AlGa2Co4Mn (P4/mmm) by r2SCAN -> largest site-resolved magnetic moment 3.22 μ_B, magnetization 0.00 T, Fermi-level spin polarization magnitude 0.0 %, E(lowest non-FM order) − E(FM) -18 meV per magnetic atom